monoclinic Ce2MgN2Se2 (C2/m)
functional: r²SCAN
field gradient Vzz (N): 0.94 ×10²¹ V/m²
field gradient's asymmetry (N): 0.41
quadrupole coupling size (N): 0.463 MHz
highest NQR line (N): 0.395 MHz
field gradient Vzz (Se): -0.65 ×10²¹ V/m²
field gradient's asymmetry (Se): 0.25

orthorhombic CuPtO2 (copper platinum oxide) (Pmna)
functional: r2SCAN+U
field gradient Vzz (Cu): -9.94 ×10²¹ V/m²
field gradient's asymmetry (Cu): 0.19
quadrupole coupling size (Cu): 52.9 MHz
highest NQR line (Cu): 26.6 MHz
field gradient Vzz (O): 4.15 ×10²¹ V/m²
field gradient's asymmetry (O): 0.60

tetragonal SRO214 (Sr2RuO4) (I4_1/acd)
functional: r²SCAN
field gradient Vzz (Sr): 4.56 ×10²¹ V/m²
field gradient's asymmetry (Sr): 0.96
quadrupole coupling size (Sr): 33.6 MHz
highest NQR line (Sr): 5.16 MHz

ZrRhAs (Pnma)
functional: r²SCAN
field gradient Vzz (As): 5.80 ×10²¹ V/m²
field gradient's asymmetry (As): 0.02
quadrupole coupling size (As): 43.7 MHz
highest NQR line (As): 21.8 MHz

orthorhombic intermetallic MnAl2 (Cmmm)
functional: r²SCAN
field gradient Vzz (Mn): -0.57 ×10²¹ V/m²
field gradient's asymmetry (Mn): 0.43
quadrupole coupling size (Mn): 4.59 MHz
highest NQR line (Mn): 1.33 MHz

CaAgAu2Zn2 (P-3m1)
functional: r²SCAN
field gradient Vzz (Zn): 6.34 ×10²¹ V/m²
field gradient's asymmetry (Zn): 0.00
quadrupole coupling size (Zn): 18.7 MHz
highest NQR line (Zn): 5.62 MHz

monoclinic RaLuAgS3 (radium lutetium silver sulfide) (C2/m)
functional: r²SCAN
field gradient Vzz (Ag): -5.24 ×10²¹ V/m²
field gradient's asymmetry (Ag): 0.40
field gradient Vzz (Ra): -14.2 ×10²¹ V/m²
field gradient's asymmetry (Ra): 0.04
field gradient Vzz (Lu): -7.03 ×10²¹ V/m²
field gradient's asymmetry (Lu): 0.66

monoclinic intermetallic Ba2AgAu6Sn (C2/m)
functional: r²SCAN
field gradient Vzz (Ba): 2.01 ×10²¹ V/m²
field gradient's asymmetry (Ba): 0.34
quadrupole coupling size (Ba): 11.5 MHz
highest NQR line (Ba): 5.85 MHz
field gradient Vzz (Ag): -12.1 ×10²¹ V/m²
field gradient's asymmetry (Ag): 0.15

NiAuZn6 (C2/m)
functional: r²SCAN
field gradient Vzz (Ni): 1.36 ×10²¹ V/m²
field gradient's asymmetry (Ni): 0.29
quadrupole coupling size (Ni): 5.31 MHz
highest NQR line (Ni): 2.69 MHz

hexagonal intermetallic CaPd4Al6 (P-6m2)
functional: r²SCAN
field gradient Vzz (Ca): -1.53 ×10²¹ V/m²
field gradient's asymmetry (Ca): 0.00
quadrupole coupling size (Ca): 1.51 MHz
highest NQR line (Ca): 0.324 MHz

orthorhombic Ta2NbSi6 (tantalum niobium silicide) (C222)
functional: r²SCAN
field gradient Vzz (Ta): 6.77 ×10²¹ V/m²
field gradient's asymmetry (Ta): 0.84
quadrupole coupling size (Ta): 519 MHz
highest NQR line (Ta): 103 MHz
field gradient Vzz (Nb): -2.64 ×10²¹ V/m²
field gradient's asymmetry (Nb): 0.89

orthorhombic SiPI (Pca2_1)
functional: r2SCAN+rVV10
field gradient Vzz (Si): 2.48 ×10²¹ V/m²
field gradient's asymmetry (Si): 0.22
field gradient Vzz (P): -6.72 ×10²¹ V/m²
field gradient's asymmetry (P): 0.11
field gradient Vzz (I): 73.6 ×10²¹ V/m²
field gradient's asymmetry (I): 0.04

orthorhombic YVSb3 (yttrium vanadium antimonide) (Pbcm)
functional: r²SCAN
field gradient Vzz (Y): 2.91 ×10²¹ V/m²
field gradient's asymmetry (Y): 0.68
field gradient Vzz (V): -1.31 ×10²¹ V/m²
field gradient's asymmetry (V): 0.99
quadrupole coupling size (V): 1.65 MHz
highest NQR line (V): 0.317 MHz

tetragonal intermetallic La5Mg4In4 (I4/m)
functional: r²SCAN
field gradient Vzz (Mg): 0.86 ×10²¹ V/m²
field gradient's asymmetry (Mg): 0.27
quadrupole coupling size (Mg): 4.13 MHz
highest NQR line (Mg): 1.22 MHz
field gradient Vzz (In): 6.78 ×10²¹ V/m²
field gradient's asymmetry (In): 0.71

rhombohedral Sr2Pd6SnAs (strontium palladium tin arsenide) (R-3m)
functional: r²SCAN
field gradient Vzz (As): 7.43 ×10²¹ V/m²
field gradient's asymmetry (As): 0.00
quadrupole coupling size (As): 55.9 MHz
highest NQR line (As): 28.0 MHz

tetragonal intermetallic TiTa5W2 (I4/mmm)
functional: r²SCAN
field gradient Vzz (Ti): 0.38 ×10²¹ V/m²
field gradient's asymmetry (Ti): 0.00
quadrupole coupling size (Ti): 2.30 MHz
highest NQR line (Ti): 0.492 MHz
field gradient Vzz (W): -2.33 ×10²¹ V/m²
field gradient's asymmetry (W): 0.00

KSrBO3 (P63/mmc)
functional: r²SCAN
field gradient Vzz (O): -6.30 ×10²¹ V/m²
field gradient's asymmetry (O): 0.55
quadrupole coupling size (O): 3.90 MHz
highest NQR line (O): 1.11 MHz

orthorhombic intermetallic Au5Al2Bi (Immm)
functional: r²SCAN
field gradient Vzz (Al): -1.23 ×10²¹ V/m²
field gradient's asymmetry (Al): 0.59
quadrupole coupling size (Al): 4.37 MHz
highest NQR line (Al): 1.24 MHz
field gradient Vzz (Bi): -11.8 ×10²¹ V/m²
field gradient's asymmetry (Bi): 0.74

hexagonal intermetallic Pt2NbGa (P6_3/mmc)
functional: r²SCAN
field gradient Vzz (Nb): -11.1 ×10²¹ V/m²
field gradient's asymmetry (Nb): 0.00
quadrupole coupling size (Nb): 85.8 MHz
highest NQR line (Nb): 14.3 MHz
field gradient Vzz (Ga): 11.8 ×10²¹ V/m²
field gradient's asymmetry (Ga): 0.00

orthorhombic intermetallic VWIrPt (Pmmm)
functional: r²SCAN
field gradient Vzz (V): 3.06 ×10²¹ V/m²
field gradient's asymmetry (V): 0.42
quadrupole coupling size (V): 3.85 MHz
highest NQR line (V): 0.810 MHz
field gradient Vzz (W): -3.24 ×10²¹ V/m²

Sr2RuPt3Ge4 (P-4m2)
functional: r²SCAN
field gradient Vzz (Sr): 1.14 ×10²¹ V/m²
field gradient's asymmetry (Sr): 0.24
quadrupole coupling size (Sr): 8.39 MHz
highest NQR line (Sr): 1.39 MHz
field gradient's asymmetry (Ru): 0.00

orthorhombic intermetallic YRuRh (Imma)
functional: r²SCAN
field gradient Vzz (Y): -2.22 ×10²¹ V/m²
field gradient's asymmetry (Y): 0.63
field gradient Vzz (Ru): 9.40 ×10²¹ V/m²
field gradient's asymmetry (Ru): 0.45
quadrupole coupling size (Ru): 105 MHz
highest NQR line (Ru): 30.2 MHz

monoclinic SrCrSeO6 (C2)
functional: r²SCAN
field gradient Vzz (Sr): -6.44 ×10²¹ V/m²
field gradient's asymmetry (Sr): 0.21
quadrupole coupling size (Sr): 47.5 MHz
highest NQR line (Sr): 7.88 MHz
field gradient Vzz (Cr): -7.19 ×10²¹ V/m²
field gradient's asymmetry (Cr): 0.06

hexagonal TaNb2AlB8 (tantalum niobium aluminum boride) (P6/mmm)
functional: r²SCAN
field gradient Vzz (Ta): 10.4 ×10²¹ V/m²
field gradient's asymmetry (Ta): 0.00
quadrupole coupling size (Ta): 799 MHz
highest NQR line (Ta): 171 MHz
field gradient Vzz (Nb): 3.98 ×10²¹ V/m²
field gradient's asymmetry (Nb): 0.00

La4As2N2Se (C2/m)
functional: r2SCAN+rVV10
field gradient Vzz (As): 28.1 ×10²¹ V/m²
field gradient's asymmetry (As): 0.13
quadrupole coupling size (As): 211 MHz
highest NQR line (As): 106 MHz
field gradient Vzz (N): 0.74 ×10²¹ V/m²
field gradient's asymmetry (N): 0.66

triclinic Ba2Te2S5 (P-1)
functional: r2SCAN+rVV10
field gradient Vzz (Ba): -4.10 ×10²¹ V/m²
field gradient's asymmetry (Ba): 0.49
quadrupole coupling size (Ba): 23.4 MHz
highest NQR line (Ba): 12.2 MHz
field gradient Vzz (Te): -63.9 ×10²¹ V/m²
field gradient's asymmetry (Te): 0.38

cubic Sr6In2ON (Fm-3m)
functional: r2SCAN+rVV10
field gradient Vzz (N): 0.26 ×10²¹ V/m²
field gradient's asymmetry (N): 0.00
quadrupole coupling size (N): 0.126 MHz
highest NQR line (N): 0.095 MHz

rhombohedral intermetallic Hf3V8Al (R3m)
functional: r²SCAN
field gradient Vzz (Al): 0.10 ×10²¹ V/m²
field gradient's asymmetry (Al): 0.52
quadrupole coupling size (Al): 0.367 MHz
highest NQR line (Al): 0.105 MHz

tetragonal intermetallic NbPt12Zn3 (P4/mmm)
functional: r²SCAN
field gradient Vzz (Nb): -0.10 ×10²¹ V/m²
field gradient's asymmetry (Nb): 0.00

tetragonal SrSiAs2 (I-42d)
functional: r2SCAN+rVV10
field gradient Vzz (As): 13.9 ×10²¹ V/m²
field gradient's asymmetry (As): 0.72
quadrupole coupling size (As): 104 MHz
highest NQR line (As): 56.5 MHz

orthorhombic CsCuPaTe3 (cesium copper protactinium telluride) (Cmcm)
functional: r2SCAN+rVV10
field gradient Vzz (Cs): 3.79 ×10²¹ V/m²
field gradient's asymmetry (Cs): 0.90
quadrupole coupling size (Cs): 0.314 MHz
highest NQR line (Cs): 0.062 MHz
field gradient Vzz (Cu): -0.44 ×10²¹ V/m²
field gradient's asymmetry (Cu): 0.46

tetragonal intermetallic Ru2PdGa4 (I4/mmm)
functional: r²SCAN
field gradient Vzz (Ru): 4.60 ×10²¹ V/m²
field gradient's asymmetry (Ru): 0.65
quadrupole coupling size (Ru): 51.2 MHz
highest NQR line (Ru): 14.4 MHz
field gradient Vzz (Pd): 10.8 ×10²¹ V/m²
field gradient's asymmetry (Pd): 0.00